Simulation summary

GaAs with 50% InAs, doped with 10^20.1 cm⁻³ Hg, grown at 900 °C with anion share 0.75 by VASP (PBEsol) -> log10 of the hole concentration in cm⁻³ 20.10, dopant supersaturation 0.240 eV
WS$_{2}$ (dopant: P, doping density: 10^18/cm³, growth: 600 °C at anion share 0.1) by VASP (PBEsol with hybrid band edges) -> log10 of the hole concentration in cm⁻³ 16.49, dopant supersaturation 0.377 eV